Calculated properties

Re(0001) on Si3N4(10−10) (β-silicon nitride structure) was studied in r2SCAN+rVV10 (remark: this method failed its lab check), where its work of separation W<sub>sep</sub> equals 2.53 J m⁻², its W<sub>ad</sub> (capped at 2γ_metal) equals 2.53 J m⁻² and its Young's contact angle equals 102 degrees.